Calculated properties

PET-OMat-S (machine-learned potential) predicts that half-Heusler ScNiSb (F-43m) has a volume of the unit cell of 227.4 Å³ and a number of formula units Z of 4.
MACE-MPA-0 (machine-learned potential) predicts that CsCl-type LaHg (Pm-3m) has a volume of the unit cell of 60.25 Å³ and a number of formula units Z of 1.
optB86b-vdW gives Cu2O (Pn-3m) a volume of the unit cell (6 atoms) of 77.88 Å³.
r²SCAN+D4 gives Si3(NH3)H3NBr6 (Cm) a volume of the unit cell (Z = 2) of 770.8 Å³.
GGA-PBE gives Sc2IrPt (Fm-3m) a volume of the unit cell of 279.0 Å³ and a number of atoms in the cell of 16.
r²SCAN+SOC gives TiZrTa2Si2 (I4mm) a volume of the unit cell of 208.4 Å³, a number of formula units Z of 2 and a volume per atom of 17.37 Å³.
PBE+D4 predicts that CdS (P-6m2) has a volume of the unit cell (Z = 1) of 41.31 Å³ and a volume per atom of 20.65 Å³.
GGA-PBEsol gives Co2Cu (P2/m) a volume of the unit cell of 64.32 Å³ and a number of atoms in the cell of 6.
AM05 gives Y2C (P63/mmc) a volume of the unit cell (Z = 2) of 136.0 Å³.
r²SCAN predicts that LaCN (C2/m) has a volume of the unit cell (12 atoms) of 206.2 Å³.
r²SCAN predicts that AuAg (R-3m) has a volume of the unit cell (hexagonal axes) of 104.4 Å³ and a number of atoms in the cell of 6.
LAK gives Cs2W3O9(TeO3) (P63) a volume of the unit cell (Z = 2) of 594.4 Å³.
r²SCAN predicts that fluorite-type PtSn2 (Fm-3m) has a volume of the unit cell of 271.7 Å³, a number of atoms in the cell of 12 and a volume per atom of 22.64 Å³.
PBE+D3(BJ) gives In4Se3S (P3m1) a volume of the unit cell of 228.5 Å³, a number of formula units Z of 1 and a volume per atom of 28.56 Å³.
GGA-PBE gives L12 MnPd3 a volume of the unit cell of 60.36 Å³ and a number of atoms in the cell of 4.
SevenNet-l3i5 (machine-learned potential) gives AgHgAsTe3 (Cc) a volume of the unit cell of 802.2 Å³, a number of formula units Z of 4 and a volume per atom of 33.42 Å³.